DFT results

| crystal | symmetry | theory | remark | result |
|---|---|---|---|---|
| tetragonal LaSi2NbO8 | I-4m2, No. 119 | GGA-PBEsol | - | unit cell volume 284.4 Å³; number of formula units Z 2 |
| Cs4MnAs2Cl12 | R-3m | GGA-PBEsol | - | unit cell volume (hexagonal axes, 57 atoms) 1629 Å³ |
| tetragonal Zn8Si | I4/mmm, No. 139 | r²SCAN | - | unit cell volume (Z = 2) 261.5 Å³; volume per atom 14.53 Å³ |
| cubic SrBi3 | Pm-3m, No. 221 | r2SCAN+rVV10 | - | unit cell volume 126.4 Å³; number of atoms in the cell 4; volume per atom 31.61 Å³ |
| trigonal CoAu3Sn4 | P-3m1, No. 164 | HSE06 | - | unit cell volume (8 atoms) 167.0 Å³ |
| wurtzite MnO | P63mc | SevenNet-0 (machine-learned potential) | not the ground state | unit cell volume 56.29 Å³; number of atoms in the cell 4; volume per atom 14.07 Å³ |
| orthorhombic TiVW2N4 | Amm2, No. 38 | GGA-PBEsol | - | unit cell volume (Z = 2) 151.1 Å³ |
| tetragonal NiAuSn | I4/mmm, No. 139 | r2SCAN+rVV10 | - | unit cell volume 204.1 Å³; number of formula units Z 4 |
| hcp elemental iron | P6_3/mmc, No. 194 | GGA-PBE | - | unit cell volume 20.33 Å³; number of atoms in the cell 2 |
| Sr2Rh3 | Cmce | GGA-PBEsol | - | unit cell volume 436.6 Å³; number of atoms in the cell 20 |
| MnP-type palladium monogermanide | Pnma, No. 62 | HSE06 | - | unit cell volume 128.0 Å³; number of formula units Z 4 |
| tetragonal LaCuAl5 | P4/mmm, No. 123 | r²SCAN | - | unit cell volume (7 atoms) 134.0 Å³ |
| tetragonal Na2CuSbS4 | I-42m, No. 121 | r2SCAN+SOC | - | unit cell volume (Z = 2) 389.2 Å³ |
| tetragonal Hf2Cu2GeSiSb2 | P-4m2, No. 115 | r2SCAN+SOC | - | unit cell volume 146.2 Å³; number of formula units Z 1; volume per atom 18.28 Å³ |
| FeB-type manganese monoboride | Pnma, No. 62 | GGA-PBEsol | - | unit cell volume 64.54 Å³; number of formula units Z 4 |
| Ga2AsSb | P3m1 | r2SCAN+D3(BJ) | - | unit cell volume 203.1 Å³; number of formula units Z 2 |
| C10S4Cl4 | P-1 | r2SCAN+D4 | - | unit cell volume 314.1 Å³; number of atoms in the cell 18 |
| rhombohedral VPbO2 | R-3m, No. 166 | CHGNet 0.3.0 (machine-learned potential) | - | unit cell volume (hexagonal axes, 12 atoms) 180.1 Å³ |
| orthorhombic SrCu2O3 | Cmmm, No. 65 | LDA | - | unit cell volume (12 atoms) 151.1 Å³; volume per atom 12.59 Å³ |
| tetragonal NaPtPO4 | I4/mcm, No. 140 | r²SCAN | - | unit cell volume (28 atoms) 406.9 Å³ |
| cubic Hf2Ga6C | Fm-3m, No. 225 | PET-OMat-S (machine-learned potential) | - | unit cell volume (Z = 4) 596.3 Å³ |
| Sr4Ga5Al3O16 | P1 | r²SCAN | - | unit cell volume 397.3 Å³; number of atoms in the cell 28 |
| rutile vanadium(IV) oxide | P4_2/mnm, No. 136 | SevenNet-0 (machine-learned potential) | doubtful: it relaxed to a cell whose proportions differ from the given one's by over 8% | unit cell volume (Z = 2) 61.88 Å³; volume per atom 10.31 Å³ |
| rhombohedral NaLaZr2O6 | R3, No. 146 | GGA-PBEsol | - | unit cell volume (hexagonal axes, Z = 3) 403.4 Å³ |
| monoclinic NbW2Cu2Al4 | C2/m, No. 12 | SG4 | - | unit cell volume 260.8 Å³; number of atoms in the cell 18; volume per atom 14.49 Å³ |
| trigonal MgAgAu | P3m1, No. 156 | r²SCAN | - | unit cell volume 104.8 Å³; number of formula units Z 2 |
| tetragonal ZnLuAlSe4 | I-4, No. 82 | AM05 | - | unit cell volume (14 atoms) 374.3 Å³ |
| orthorhombic SiGeO4 | Cmmm, No. 65 | SevenNet-0 (machine-learned potential) | - | unit cell volume 106.4 Å³; number of formula units Z 2 |
| tetragonal Sc2Ni3P4 | P-4m2, No. 115 | r²SCAN | - | unit cell volume 125.0 Å³; number of atoms in the cell 9; volume per atom 13.89 Å³ |
| tetragonal Sc2AuO2 | I4/mmm, No. 139 | optB88-vdW | - | unit cell volume 147.9 Å³; number of atoms in the cell 10 |
| tetragonal germanium(II) oxide | P4/nmm, No. 129 | optB88-vdW | - | unit cell volume (4 atoms) 60.79 Å³ |
| rhombohedral Zn2Hg2SSe3 | R3m, No. 160 | Stillinger-Weber (force field) | - | unit cell volume (hexagonal axes, 24 atoms) 589.3 Å³ |